Calculated properties

crystal, symmetry, case, theory, remark, result
AgInSeS, Cc, -, r2SCAN+rVV10 shifted to the HSE06 gap, -, "refractive index (589 nm, 23° from c) 2.70; principal refractive index at 589 nm (13° from a) 2.82; n (E ∥ b, λ = 589 nm) 2.84"
S2SnSr, P2_1/m, "(010) face, d_slab = 10.4 Å", hybrid DFT (HSE06), -, theoretical min. direct gap 1.211 eV
Ge2Os, C2/m, holes in the valence band, r2SCAN+SOC, "The undoped crystal's own electrons and holes change the coefficient by 10 μV/K or more up to 10²⁰ per cm³ at 300 K, up to 10²⁰ at 600 K and up to 10²¹ at 900 K, and the second set's often at heavier doping and lower temperature too. Those values hang on the overlap, and on giving electrons and holes the same relaxation time. HSE06 gives these bands a gap of 0.22 eV", thermoelectric power (TEP) at 900 K with doping of 1e+18 per cubic centimetre 41 uV/K; thermoelectric power (TEP) at 900 K with doping of 1e+19 per cubic centimetre 43 uV/K; thermoelectric power (TEP) at 900 K with doping of 1e+20 per cubic centimetre 59 uV/K; thermoelectric power (TEP) at 900 K with doping of 1e+21 per cubic centimetre 98 uV/K
Al2Ru, Pnma, -, DFT (r2SCAN), -, compression modulus 179 GPa